First-principles data

compound, symmetry, theory, remark, result
cubic LiTl₂InF₆, #225, r²SCAN, -, energy above hull 0.0 meV/atom; cohesive energy 3.90 eV/atom; density 7.24 g/cm³; formation energy with spin-orbit coupling -2.520 eV/atom
tetragonal Co₂MnGa, #123, r²SCAN, -, interband ε2 (0.5 eV) 66; interband ε2 (0.75 eV) 38; interband ε2 (1 eV) 21; interband ε2 (1.25 eV) 16; interband ε2 (1.5 eV) 17; interband ε2 (2 eV) 18
cubic CsK₄Pd₃F₁₂, #204, r²SCAN, -, field gradient's asymmetry (F) 0.05
AuAlS2, R-3m, GGA-PBEsol, -, static permittivity 10.7
monoclinic Y₄O(NO₃)(OH)₉, #4, r²SCAN, -, largest longitudinal e 0.20 C/m²; largest longitudinal d 2.3 pC/N; largest shear d 3.3 pC/N; size of hydrostatic d 0.7 pC/N; largest longitudinal g 33.3 mV m/N; largest thickness coupling k2 0.5 %
glassy B₄₆N₂₉C₂₅ (2.186 g/cc), -, r2SCAN+rVV10, a learned potential made the glass, Young's modulus 217.563 GPa; mean coordination 3.213; mean bond length 1.508 Å; formation energy -0.330 eV/atom; pressure -1.511 GPa
tetragonal Ca₂Rh₅Ga₂Sb, #127, r²SCAN, -, states at the Fermi level 0.37 per eV per atom
rhombohedral La₂AuAl₆Si₄, #166, r²SCAN, -, bulk modulus 85 GPa
orthorhombic Ca₂Pd₂Pt, #71, r²SCAN, -, states at the Fermi level per eV per atom of its element (Ca 3d) 0.12; states at the Fermi level per eV per atom of its element (Pd 4d) 0.18; states at the Fermi level per eV per atom of its element (Pt 5d) 0.26
CaTa2O6, P42/mnm, r²SCAN, -, electron mass (in the ab plane) 3.8 m_e; electron mass (along c) 0.87 m_e
rhombohedral Mg₂IrH₇, #166, r²SCAN, -, shear modulus 24.8 GPa; Young's modulus 63.3 GPa; Poisson ratio 0.28; density 4.07 g/cm³; hydrostatic bulk modulus 44.0 GPa; universal anisotropy index 1.6
ML MoSSe (Se side down)/VS₂ interface, -, r2SCAN+rVV10 with HSE06 band edges, "this method failed a lab check: a barrier's change between two contacts, against spectra", electron barrier 1.68 eV; hole barrier 0.269 eV
tetragonal LaYMn₂Si₂, #99, r²SCAN, -, elastic constant (C11) 152 GPa; elastic constant (C12) 31.7 GPa; elastic constant (C13) 48.6 GPa; elastic constant (C33) 105 GPa; elastic constant (C44) 55.3 GPa; elastic constant (C66) 66.6 GPa
tetragonal HoCuAs₂, #129, r²SCAN, -, interband ε2 (0.5 eV) 24; interband ε2 (0.75 eV) 20; interband ε2 (1 eV) 12; interband ε2 (1.25 eV) 11; interband ε2 (1.5 eV) 11; interband ε2 (2 eV) 12
tetragonal SrLaMn₂O₆, #121, r2SCAN+U, -, permittivity at 633 nm (ε1) 1.4; permittivity at 633 nm (ε2) 4.4
trigonal LiAgNpCl₆, #163, r2SCAN+U, -, other spins edge below the valence band top 0.00 eV; other spins edge above the conduction band bottom 0.71 eV